Task: estimate the r2SCAN+DMFT at 600 K with a fixed double counting result for Er₃Fe₄Ge₄ (space group Immm).
Answer: resistivity change with the assumed scattering rate scaled by 0.1 7 % and κel (DMFT, PM phase, T = 600 K) 7.3 W/(m·K)

Q: What does DFT (r2SCAN) give for Sr₃IrGe₃ (space group Cmcm)?
A: The ΔHf is -0.62 eV atom⁻¹.

Q: What does DFT (r2SCAN) give for Hf₃AsN (space group Cmcm)?
A: The spectral width of the hyperbolic regime is 0.00 eV and the average interband contribution to Im(ε) in the 800–2500 nm range is 35.

Q: What does DFT (r2SCAN) give for Pd5In (space group Cmmm)?
A: The imaginary part of the dielectric constant due to interband transitions at 3 eV is 10 and the imaginary part of the dielectric constant due to interband transitions at 5 eV is 5.6.